Simulation summary

According to r²SCAN+rVV10, CsKNaAs (P-3m1) has a field gradient Vzz (As) of 0.31 ×10²¹ V/m², a field gradient's asymmetry (As) of 0.00, a quadrupole coupling size (As) of 2.35 MHz and a highest NQR line (As) of 1.17 MHz.
At the r2SCAN level, RuMgNd2O6 (P21/c, #14) shows a mean on site force constant (Nd) of 191 N/m, a mean on site force constant (Mg) of 182 N/m, a mean on site force constant (Ru) of 525 N/m and a mean on site force constant (O) of 175 N/m.
According to r2SCAN, a BeRu3V2(11-21) slab (P-3m1, #164) has a surface energy of 3.3 J/m2.
According to r2SCAN, ZnNi3Ce2Si4 (P-4m2, #115) has a field gradient Vzz (Zn) of -2.32 ×10²¹ V/m², a field gradient's asymmetry (Zn) of 0.01, a quadrupole coupling size (Zn) of 6.86 MHz and a highest NQR line (Zn) of 2.06 MHz.